Calculations on CaLa$_{2}$Al [P4/mmm, #123] with r2SCAN yield a CIELAB lightness L* of 80, a CIELAB a* of 2, a CIELAB yellow-blue coordinate b* of 5 and a CIELAB chroma of 6. Calculations on Ti$_{2}$SiAs [Cmcm, #63] with r2SCAN yield a ΔE$_{f}$ of -0.88 eV/atom. With r2SCAN, we obtain for CaHf3N4 [P63/mmc] a Ca-site V$_{zz}$ of -3.76 ×10²¹ V/m², an asymmetry parameter of the electric field gradient at Ca of 0.00, a size of the Ca NMR quadrupolar coupling C$_{Q}$ of 3.71 MHz and a highest NQR transition frequency for Ca of 0.794 MHz. With r2SCAN, we obtain for TaIrCoAl [R3m] (-3% biaxial strain in the (110) plane) a lattice strain Δd/d$_{0}$ of the (110) planes of 2.413 %. Calculations on Ti$_{3}$Ni$_{2}$IrAl$_{3}$ [P$\bar{6}$2m, #189] with r2SCAN yield a volume per atom of 14.3 Å3/atom. With r²SCAN+rVV10, we obtain for HfO$_{2}$ (110) [Pca2$_{1}$]/NiAl (110) [Pm$\bar{3}$m] (remark: an idealized interface; this method failed its lab check) an inverse areal capacitance of the interface with ions held fixed of 0.1 m²/F and a frozen-ion interfacial contribution to the equivalent oxide thickness of 0.0 Å. With r²SCAN+U shifted to the HSE06 gap, we obtain for Rb$_{3}$CoO$_{3}$ [P6$_{3}$/m, #176] a refractive index in the long-wavelength limit of 1.70, an electronic contribution to the dielectric constant of 2.89, a n at 589 nm of 1.75, a long-wavelength birefringence of 0.158, a birefringence at 589 nm of 0.195 and an Abbe coefficient of 18. Calculations on Mn$_{4}$SiSb$_{2}$ [I4/mcm, #140] with r2SCAN yield a PDOS(E$_{F}$) of manganese 3d orbitals per eV per atom of Mn of 0.56, a PDOS(E$_{F}$) of silicon 3p orbitals per eV per atom of Si of 0.15, a PDOS(E$_{F}$) of antimony 5s orbitals per eV per atom of Sb of 0.019 and a PDOS(E$_{F}$) of antimony 5p orbitals per eV per atom of Sb of 0.20.